Simulation summary

Co$_{2}$AsPO$_{8}$ [P$\bar{1}$, #2] was studied in HSE06+D3(BJ), where its conventional cell volume (12 atoms) equals 115.8 Å³.

Within r²SCAN, Zn$_{4}$Ca$_{3}$Sr$_{3}$ [Amm2, #38] is found to have a unit cell volume of 641.4 Å³, a number of formula units Z of 2 and a volume per atom of 32.07 Å³.

Within r²SCAN, AlLa$_{12}$Ge$_{8}$Si$_{3}$ [Amm2, #38] is found to have a volume of the unit cell (48 atoms) of 1293 Å³.

Within r2SCAN+rVV10, Mo$_{3}$KS$_{3}$ [P6$_{3}$/m, #176] is found to have a conventional cell volume (Z = 2) of 289.8 Å³.

Mo$_{2}$Si [I4/mcm, #140] was studied in r²SCAN, where its cell volume equals 173.2 Å³, its number of atoms in the cell equals 12 and its volume per atom equals 14.43 Å³.

Within LDA, Ti2WNi [P4/mmm] is found to have a volume of the conventional unit cell (Z = 1) of 55.92 Å³ and a volume per atom of 13.98 Å³.

NiIr [R$\bar{3}$m, #166] was studied in SCAN, where its volume of the conventional unit cell (hexagonal axes, Z = 3) equals 72.70 Å³.

AlAg$_{2}$Y$_{3}$ [C2/m, #12] was studied in HSE06, where its unit-cell volume equals 289.6 Å³ and its number of atoms in the cell equals 12.

Within r²SCAN, BaC2 [C2/c] (remark: doubtful: the cell isn't fully relaxed) is found to have a unit cell volume (Z = 4) of 281.9 Å³.

TaTiC [R3m, #160] was studied in PBEsol, where its unit cell volume (hexagonal axes) equals 119.5 Å³ and its number of atoms in the cell equals 9.

Hg$_{2}$Cd$_{3}$Se$_{3}$S$_{2}$ [Cm, #8] was studied in HSE06, where its volume of the unit cell (20 atoms) equals 556.0 Å³.

Within PBEsol, CdMg$_{3}$RbP$_{3}$ [Pmm2, #25] is found to have a cell volume V (8 atoms) of 191.7 Å³ and a volume per atom of 23.96 Å³.